Calculated properties

- rhombohedral FeCrO3 [R-3, #148], evaluated at temperature T = 600 K: r²SCAN+U phonon thermal conductivity in the a direction inside one 100 nm grain 5.4 W/(m K), grain-interior phonon thermal conductivity parallel to b at 100 nm grain size 5.4 W/(m K), lattice thermal conductivity κL of an individual 100 nm crystallite along the c axis 5.0 W/(m K)
- hexagonal LaIrSi [P63/mmc, #194]: DFT (r2SCAN) perceptual lightness L* 74, a* value 4, CIE b* 0.00, metric chroma C*ab 4